Calculated properties

Q: What does r²SCAN+rVV10 give for a film of orthorhombic SrSn(010) on orthorhombic Sr2Nb2O7(010)?
A: The shortest distance across is 2.40 Å and the interface dipole is -1.55 eV.

Task: estimate the r²SCAN+rVV10 result for Fm-3m Cu(100) on P-4m2 Si3Ge(110) [diamond structure (100)].
Answer: shortest distance across 2.32 Å and interface dipole -0.315 eV

Q: What does r²SCAN+rVV10 give for Pm-3m VTc(100) on Cmc21 Al4CO4(010)?
A: The shortest distance across is 1.92 Å and the interface dipole is -0.886 eV.

Task: estimate the r²SCAN+rVV10 result for a film of B2 PrHg(110) on orthorhombic AgCuS(010).
Answer: shortest distance across 2.66 Å and interface dipole -1.83 eV

Q: What does r²SCAN+rVV10 give for P21/m Ta2Se3(10-1) on P63mc CdS(10-10)?
A: The shortest distance across is 2.87 Å and the interface dipole is -0.53 eV.

Task: estimate the r²SCAN+rVV10 result for Pm-3m CuAu3(110) on I-42d CuBSe2(101).
Answer: shortest distance across 2.48 Å and interface dipole 0.397 eV

Q: What does r²SCAN+rVV10 give for a film of orthorhombic Ta5B6(010) on cubic ScAuSn(100)?
A: The shortest distance across is 2.18 Å.

Q: What does r²SCAN+rVV10 give for a film of hexagonal Zr(0001) on hexagonal ScAl3C3(10-10)?
A: The shortest distance across is 2.44 Å and the interface dipole is 0.724 eV.

Q: What does r²SCAN+rVV10 give for Cmcm CaSO4(001) on Fd-3m Si(111)?
A: The shortest distance across is 1.86 Å.

Q: What does r²SCAN+rVV10 give for a film of cubic ZrMo2(100) on orthorhombic InPO4(011)?
A: The shortest distance across is 2.05 Å and the interface dipole is -1.86 eV.

Task: estimate the r²SCAN+rVV10 result for a film of cubic HfC(100) on tetragonal TaP(001), lattice match 2.
Answer: shortest distance across 2.26 Å and contact potential -0.384 eV

Task: estimate the r²SCAN+rVV10 result for a film of tetragonal MnIr(110) on low-pressure Mg3BN3(10-10).
Answer: shortest distance across 1.97 Å and interface dipole 1.73 eV

Q: What does r²SCAN+rVV10 give for a film of L21 Co2FeGa(110) on tetragonal MgSiAs2(101)?
A: The shortest distance across is 2.21 Å and the interface dipole is 0.49 eV.

Q: What does r²SCAN+rVV10 give for Fm-3m Au(111) on R-3m RbTmS2(0001), fit 2?
A: The shortest distance across is 3.45 Å and the interface dipole is 3.46 eV.

Q: What does r²SCAN+rVV10 give for a film of tetragonal NbP(001) on cubic Si(111)?
A: The shortest distance across is 2.54 Å.

Task: estimate the r²SCAN+rVV10 result for a film of face-centered cubic Ag(100) on NaCl-type KH(100), lattice match 2.
Answer: shortest distance across 1.94 Å and interface dipole 3.35 eV

Q: What does r²SCAN+rVV10 give for a film of hexagonal MgB2(0001) on orthorhombic InGaN2(100) [wurtzite (11-20)]?
A: The shortest distance across is 1.57 Å and the interface dipole is 1.35 eV.

Q: What does r²SCAN+rVV10 give for Cmcm ZrTe5(021) on Cmc21 Ge2ON2(100)?
A: The shortest distance across is 2.09 Å and the interface dipole is -3.29 eV.

Task: estimate the r²SCAN+rVV10 result for Fd-3m ZrMo2(110) on F-43m CdSe(110).
Answer: shortest distance across 2.61 Å and interface dipole -0.465 eV

Task: estimate the r²SCAN+rVV10 result for a film of orthorhombic Ni2Si(100) on cubic CaF2(111).
Answer: shortest distance across 1.99 Å and interface dipole 1.40 eV

Task: estimate the r²SCAN+rVV10 result for a film of orthorhombic Hf3AlN(001) on rhombohedral CuAlO2(11-20).
Answer: shortest distance across 2.13 Å and interface dipole 1.20 eV

Q: What does r²SCAN+rVV10 give for a film of hexagonal AuSn(0001) on rhombohedral KPrO2(10-14), lattice match 3?
A: The shortest distance across is 2.20 Å.

Task: estimate the r²SCAN+rVV10 result for a film of hexagonal MoP(10-11) on ReO3-type ScF3(110).
Answer: shortest distance across 2.10 Å and interface dipole -1.93 eV

Task: estimate the r²SCAN+rVV10 result for a film of rhombohedral Bi(01-12) on orthorhombic MgB4(100).
Answer: shortest distance across 3.00 Å and interface dipole 0.0501 eV